Simulation summary

According to r²SCAN, ZrPtGe [Pnma, no. 62] (biaxially strained by -1% in the (001) plane) has a maximum distance from Ge to its first-shell neighbors of 2.879 Å and an ε_⊥ (normal to the (001) plane) of 0.778 %.